| compound | space group | system | functional | remark | result |
|---|---|---|---|---|---|
| cubic Ti₄CN₃ | #221 | dilute Al solute | r²SCAN | it replaces Ti; with a chemical potential of -2.13 eV for the replaced atom | heat of solution from its element -0.52 eV |
| monoclinic Ga₂Se₃ | - | Gaᵢ | HSE06 | further charges may be stable | transition level above valence band (+3/+1) 1.06 eV; transition level below conduction band (+3/+1) 1.05 eV; transition level above valence band (+1/-1) 2.08 eV; transition level below conduction band (+1/-1) 0.03 eV |
| Mg6SnO8 | Fm-3m | Co on Sn's site, in the growth that favours it most | r2SCAN with HSE06 band edges | The perfect crystal gains by a distortion that a defect or a carrier set off in another calculation, so it is probably unstable at 0 K, and these numbers are for the undistorted form; Its formation energy is below zero at every Fermi level, so either the crystal takes up this defect in bulk, or a competing phase that would limit it isn't listed | formation energy with Fermi level at valence band top (charge +1) -1.53 eV; formation energy with Fermi level at valence band top (charge 0) -0.57 eV; formation energy with Fermi level at valence band top (charge -1) 2.00 eV; formation energy with Fermi level at valence band top (charge -2) 7.26 eV |
| ZnS0.5Te0.5/Zn0.8125Mg0.1875S0.75Te0.25 on GaAs(001) | - | - | HSE06 + SOC | - | electron barrier from the first layer into the second -0.286 eV; hole barrier from the first layer into the second 0.477 eV; calculated first layer's gap 2.154 eV; calculated second layer's gap 2.345 eV |
| Ir(001) bonded to corundum-structured In₂O₃(112̄0) | - | - | r2SCAN+rVV10 | this method failed a lab check: a work of adhesion's change between two substrates | work of separation 2.20 J/m²; work of adhesion (at most twice the metal's surface energy) 2.20 J/m²; contact angle 112 degrees |
| Sr3AsP2 | P-62m | - | r²SCAN | - | lattice thermal conductivity along a at 300 K by the Boltzmann equation in r2SCAN 3.64 W/(m K); lattice thermal conductivity along b at 300 K by the Boltzmann equation in r2SCAN 3.64 W/(m K); lattice thermal conductivity along c at 300 K by the Boltzmann equation in r2SCAN 3.79 W/(m K); free path beyond which half of the heat is carried at 300 K by the Boltzmann equation in r2SCAN 35.6 nm; mean lattice thermal conductivity with one isotope of each element at 300 K by the Boltzmann equation in r2SCAN 3.70 W/(m K); share of the heat-carrying phonons' scattering that is by four-phonon collisions at 300 K by the Boltzmann equation in r2SCAN 6.1 % |
| K2MnZr2Se6 | C2/m | - | r2SCAN+rVV10 shifted to the HSE06 gap | - | refractive index at long wavelengths 2.61; electronic permittivity 6.83; refractive index at 589 nm 3.33; birefringence at long wavelengths 0.398; birefringence at 589 nm 1.247; onset of direct absorption at 1 per μm 1.95 eV |
| hexagonal Mg₂Mo₃O₈ | #186 | - | DD-r2SCANH with spin-orbit coupling | - | excess of the least direct gap over the band gap by DD-r2SCANH 0.00 eV |